Simulation summary

Task: estimate the r²SCAN result for Nb2Mo8Ga (C2/m).
Answer: energy above the convex hull 96 meV/atom, cohesive energy (E_coh) 5.56 eV atom⁻¹, DOS(EF) 0.64 per eV per atom, unrenormalized Sommerfeld coefficient γ0 16.7 mJ/(mol K²) and crystal density 9.69 g/cc

Task: estimate the r²SCAN result for ErNiGa4 (Cmcm).
Answer: energy above the convex hull 7 meV/atom, DOS(EF) 0.29 per eV per atom, unrenormalized Sommerfeld coefficient γ0 4.08 mJ/(mol K²) and crystal density 8.46 g/cc

Q: What does r²SCAN give for Ti9In3O2 (C2)?
A: The energy above the convex hull is 37 meV/atom, the cohesive energy (E_coh) is 4.90 eV atom⁻¹, the DOS(EF) is 0.51 per eV per atom, the unrenormalized Sommerfeld coefficient γ0 is 16.8 mJ/(mol K²) and the crystal density is 6.10 g/cc.

Task: estimate the r²SCAN result for Fe6Co (I4/mmm).
Answer: energy above the convex hull 2 meV/atom, cohesive energy (E_coh) 4.75 eV atom⁻¹, DOS(EF) 0.59 per eV per atom, unrenormalized Sommerfeld coefficient γ0 9.66 mJ/(mol K²) and crystal density 8.06 g/cc

Task: estimate the r²SCAN result for Y5MgRh6 (Immm).
Answer: energy above the convex hull 0.0 meV/atom, cohesive energy (E_coh) 5.40 eV atom⁻¹, DOS(EF) 0.31 per eV per atom, unrenormalized Sommerfeld coefficient γ0 8.9 mJ/(mol K²) and crystal density 7.87 g/cc

Q: What does r²SCAN give for YScAu (P-62m)?
A: The energy above the convex hull is 23 meV/atom, the cohesive energy (E_coh) is 4.57 eV atom⁻¹, the DOS(EF) is 0.54 per eV per atom, the unrenormalized Sommerfeld coefficient γ0 is 3.84 mJ/(mol K²), the crystal density is 7.67 g/cc and the DFT+SOC formation energy is -0.750 eV atom⁻¹.

Q: What does r²SCAN give for LaCu2InSn (P4/nmm)?
A: The energy above the convex hull is 0.0 meV/atom, the cohesive energy (E_coh) is 3.96 eV atom⁻¹, the DOS(EF) is 0.40 per eV per atom, the unrenormalized Sommerfeld coefficient γ0 is 4.75 mJ/(mol K²), the crystal density is 7.76 g/cc and the DFT+SOC formation energy is -0.489 eV atom⁻¹.

Q: What does r²SCAN+rVV10 give for La2PbTe (P4/mmm)?
A: The energy above the convex hull is 0.0 meV/atom, the cohesive energy (E_coh) is 4.89 eV atom⁻¹, the DOS(EF) is 0.28 per eV per atom, the unrenormalized Sommerfeld coefficient γ0 is 2.60 mJ/(mol K²), the crystal density is 7.28 g/cc and the DFT+SOC formation energy is -1.407 eV atom⁻¹.

Q: What does r²SCAN give for Ag6MoF12 (R-3)?
A: The energy above the convex hull is 61 meV/atom, the cohesive energy (E_coh) is 3.42 eV atom⁻¹, the DOS(EF) is 0.39 per eV per atom, the unrenormalized Sommerfeld coefficient γ0 is 17.3 mJ/(mol K²) and the crystal density is 5.42 g/cc.

Task: estimate the r²SCAN result for Ca2MgSn9 (P4/mmm).
Answer: energy above the convex hull 107 meV/atom, cohesive energy (E_coh) 3.13 eV atom⁻¹, DOS(EF) 0.34 per eV per atom, unrenormalized Sommerfeld coefficient γ0 9.6 mJ/(mol K²), crystal density 6.18 g/cc and DFT+SOC formation energy -0.197 eV atom⁻¹

Q: What does r²SCAN give for Ba6Au2P (Pnnm)?
A: The energy above the convex hull is 41 meV/atom, the cohesive energy (E_coh) is 3.18 eV atom⁻¹, the DOS(EF) is 0.82 per eV per atom, the unrenormalized Sommerfeld coefficient γ0 is 17.37 mJ/(mol K²), the crystal density is 4.70 g/cc and the DFT+SOC formation energy is -0.681 eV atom⁻¹.

Task: estimate the r²SCAN result for Sr3Ni2Ge4 (C2/m).
Answer: energy above the convex hull 30 meV/atom, cohesive energy (E_coh) 3.94 eV atom⁻¹, DOS(EF) 0.38 per eV per atom, unrenormalized Sommerfeld coefficient γ0 8.19 mJ/(mol K²) and crystal density 5.34 g/cc

Task: estimate the r²SCAN result for La2Ir4GaP3 (P-4m2).
Answer: energy above the convex hull 58 meV/atom, cohesive energy (E_coh) 5.96 eV atom⁻¹, DOS(EF) 0.55 per eV per atom, unrenormalized Sommerfeld coefficient γ0 12.9 mJ/(mol K²), crystal density 11.62 g/cc and DFT+SOC formation energy -1.017 eV atom⁻¹

Q: What does r²SCAN+U give for Pu2F5 (Ibam)?
A: The energy above the convex hull is 16 meV/atom, the DOS(EF) is 1.27 per eV per atom, the unrenormalized Sommerfeld coefficient γ0 is 20.93 mJ/(mol K²), the crystal density is 10.07 g/cc and the Fermi-level density of states g(EF) in the presence of SOC is 1.25 per eV per atom.

Q: What does r²SCAN give for Sc3RhPtGa3Ge (P-6)?
A: The energy above the convex hull is 0.0 meV/atom, the cohesive energy (E_coh) is 4.94 eV atom⁻¹, the DOS(EF) is 0.41 per eV per atom, the unrenormalized Sommerfeld coefficient γ0 is 8.55 mJ/(mol K²), the crystal density is 7.61 g/cc and the DFT+SOC formation energy is -0.980 eV atom⁻¹.

Q: What does r²SCAN give for Y2Pd5Zn5 (Pmmm)?
A: The energy above the convex hull is 19 meV/atom, the cohesive energy (E_coh) is 3.70 eV atom⁻¹, the DOS(EF) is 0.44 per eV per atom, the unrenormalized Sommerfeld coefficient γ0 is 12.5 mJ/(mol K²) and the crystal density is 8.42 g/cc.

Task: estimate the r²SCAN result for Ni2CoS3 (P3m1).
Answer: energy above the convex hull 61 meV/atom, cohesive energy (E_coh) 4.25 eV atom⁻¹, DOS(EF) 0.47 per eV per atom, unrenormalized Sommerfeld coefficient γ0 6.66 mJ/(mol K²) and crystal density 4.59 g/cc

Q: What does r²SCAN give for Rh2Ga9 (P21/c)?
A: The energy above the convex hull is 8 meV/atom, the cohesive energy (E_coh) is 3.65 eV atom⁻¹, the DOS(EF) is 0.22 per eV per atom, the unrenormalized Sommerfeld coefficient γ0 is 5.6 mJ/(mol K²) and the crystal density is 7.71 g/cc.
As measured, Rh2Ga9 (Rh2Ga9 type, Pc) has a Sommerfeld coefficient of 7.6 mJ/(mol K²).

Q: What does r²SCAN give for Sc2In3 (P4/m)?
A: The energy above the convex hull is 19 meV/atom, the cohesive energy (E_coh) is 3.53 eV atom⁻¹, the DOS(EF) is 0.66 per eV per atom, the unrenormalized Sommerfeld coefficient γ0 is 7.85 mJ/(mol K²) and the crystal density is 6.39 g/cc.

Q: What does r²SCAN give for Cu4ScTe4 (I-42m)?
A: The energy above the convex hull is 54 meV/atom, the cohesive energy (E_coh) is 3.59 eV atom⁻¹, the DOS(EF) is 0.46 per eV per atom, the unrenormalized Sommerfeld coefficient γ0 is 9.81 mJ/(mol K²), the crystal density is 6.12 g/cc and the DFT+SOC formation energy is -0.401 eV atom⁻¹.

Task: estimate the r²SCAN result for Y6Mg23 (Fm-3m).
Answer: energy above the convex hull 13 meV/atom, cohesive energy (E_coh) 2.28 eV atom⁻¹, DOS(EF) 0.59 per eV per atom, unrenormalized Sommerfeld coefficient γ0 40.3 mJ/(mol K²) and crystal density 2.52 g/cc

Task: estimate the r²SCAN result for Hf2ZrNiIr2Al3 (Amm2).
Answer: energy above the convex hull 9 meV/atom, cohesive energy (E_coh) 6.25 eV atom⁻¹, DOS(EF) 0.42 per eV per atom, unrenormalized Sommerfeld coefficient γ0 8.91 mJ/(mol K²), crystal density 10.81 g/cc and DFT+SOC formation energy -0.907 eV atom⁻¹

Q: What does r²SCAN give for BaAuInSn2 (Imm2)?
A: The energy above the convex hull is 1 meV/atom, the cohesive energy (E_coh) is 3.47 eV atom⁻¹, the DOS(EF) is 0.32 per eV per atom, the unrenormalized Sommerfeld coefficient γ0 is 3.80 mJ/(mol K²), the crystal density is 8.04 g/cc and the DFT+SOC formation energy is -0.602 eV atom⁻¹.

Task: estimate the r²SCAN result for BaSr5Au3 (P2/m).
Answer: energy above the convex hull 3 meV/atom, cohesive energy (E_coh) 2.95 eV atom⁻¹, DOS(EF) 0.57 per eV per atom, unrenormalized Sommerfeld coefficient γ0 12.15 mJ/(mol K²), crystal density 5.02 g/cc and DFT+SOC formation energy -0.583 eV atom⁻¹

Task: estimate the r²SCAN result for Hf2Co2Si (Cmmm).
Answer: energy above the convex hull 261 meV/atom, cohesive energy (E_coh) 5.76 eV atom⁻¹, DOS(EF) 0.68 per eV per atom, unrenormalized Sommerfeld coefficient γ0 8.05 mJ/(mol K²), crystal density 10.73 g/cc and DFT+SOC formation energy -0.392 eV atom⁻¹

Task: estimate the r²SCAN+U result for K3Mn4F12 (Im-3m).
Answer: energy above the convex hull 0.0 meV/atom, DOS(EF) 0.15 per eV per atom, unrenormalized Sommerfeld coefficient γ0 6.8 mJ/(mol K²) and crystal density 3.38 g/cc

Task: estimate the r²SCAN result for LaNi2Al (Pmmn).
Answer: energy above the convex hull 7 meV/atom, cohesive energy (E_coh) 4.70 eV atom⁻¹, DOS(EF) 0.49 per eV per atom, unrenormalized Sommerfeld coefficient γ0 4.60 mJ/(mol K²) and crystal density 6.36 g/cc

Task: estimate the r²SCAN+rVV10 result for Ta2IrS6 (C2/m).
Answer: energy above the convex hull 59 meV/atom, cohesive energy (E_coh) 5.71 eV atom⁻¹, DOS(EF) 0.14 per eV per atom, unrenormalized Sommerfeld coefficient γ0 2.97 mJ/(mol K²), crystal density 7.02 g/cc and DFT+SOC formation energy -0.955 eV atom⁻¹

Q: What does r²SCAN give for Hf5Co4In (P4/mmm)?
A: The energy above the convex hull is 29 meV/atom, the cohesive energy (E_coh) is 5.67 eV atom⁻¹, the DOS(EF) is 0.49 per eV per atom, the unrenormalized Sommerfeld coefficient γ0 is 11.6 mJ/(mol K²), the crystal density is 12.09 g/cc and the DFT+SOC formation energy is -0.364 eV atom⁻¹.

Task: estimate the r²SCAN result for NdCu4Au (F-43m) (remark: 4f levels left out).
Answer: energy above the convex hull 3 meV/atom, DOS(EF) 0.40 per eV per atom, unrenormalized Sommerfeld coefficient γ0 5.64 mJ/(mol K²), crystal density 10.74 g/cc and DFT+SOC formation energy -0.299 eV atom⁻¹

Task: estimate the r²SCAN result for Ti3Cu4Zn (P4/mmm).
Answer: energy above the convex hull 65 meV/atom, cohesive energy (E_coh) 3.99 eV atom⁻¹, DOS(EF) 0.75 per eV per atom, unrenormalized Sommerfeld coefficient γ0 14.16 mJ/(mol K²) and crystal density 6.97 g/cc

Task: estimate the r²SCAN+rVV10 result for Ca8Sb5As (I-4).
Answer: energy above the convex hull 36 meV/atom, cohesive energy (E_coh) 3.69 eV atom⁻¹, DOS(EF) 0.67 per eV per atom, unrenormalized Sommerfeld coefficient γ0 22.0 mJ/(mol K²), crystal density 4.09 g/cc and DFT+SOC formation energy -1.209 eV atom⁻¹